Simulation summary

Task: estimate the BEEF-vdW result for HfMoB4 (space group Immm).
Answer: volume of the conventional unit cell 112.1 Å³ and number of atoms in the cell 12

Q: What does r2SCAN give for ScCoGa (space group Pnma)?
A: The volume of the unit cell (Z = 4) is 190.3 Å³.

Task: estimate the PBEsol result for GeSn4S2Te3 (space group I4mm).
Answer: unit cell volume 549.8 Å³, number of formula units Z 2 and volume per atom 27.49 Å³

Q: What does r2SCAN give for indium orthoniobate (InNbO4) (space group P2/c)?
A: The cell volume V is 145.1 Å³ and the number of atoms in the cell is 12.

Task: estimate the r2SCAN result for Ba2Au3SnGe4 (space group P-4m2).
Answer: volume of the unit cell (Z = 1) 235.8 Å³

Task: estimate the GFN1-xTB (tight binding) result for Si4Sn3Ge (space group Fmm2).
Answer: volume of the unit cell (32 atoms) 819.7 Å³

Q: What does EAM (force field) give for alpha-titanium?
A: The volume of the unit cell is 35.74 Å³ and the number of atoms in the cell is 2.

Q: What does LDA give for TiGeC2 (space group P63mc)?
A: The unit cell volume (Z = 2) is 97.70 Å³.

Q: What does PBE give for Li2GeSe3 (space group Cc)?
A: The volume of the conventional unit cell is 586.4 Å³ and the number of atoms in the cell is 24.

Task: estimate the HSE06 result for AgBiF4 (space group I41/amd).
Answer: unit-cell volume (Z = 4) 371.7 Å³

Q: What does MACE-MPA-0 (machine-learned potential) give for InGa2AlO6 (space group R3)?
A: The unit cell volume (hexagonal axes) is 310.4 Å³ and the number of formula units Z is 3.

Q: What does r2SCAN+rVV10 give for MgInSb (space group Pnma)?
A: The unit cell volume is 333.5 Å³ and the number of formula units Z is 4.

Task: estimate the r2SCAN result for Zn4Al2SbAsSe4 (space group C2).
Answer: volume of the unit cell (Z = 2) 573.4 Å³

Task: estimate the r2SCAN result for ScWMoB6 (space group Pbam).
Answer: conventional cell volume (Z = 4) 339.5 Å³ and volume per atom 9.430 Å³

Task: estimate the LDA result for C26H8Cl2F14N2O4 (space group P-1).
Answer: unit cell volume (56 atoms) 578.6 Å³ and volume per atom 10.33 Å³

Q: What does AM05 give for RhPd (space group P4/mmm)?
A: The unit cell volume is 27.80 Å³, the number of formula units Z is 1 and the volume per atom is 13.90 Å³.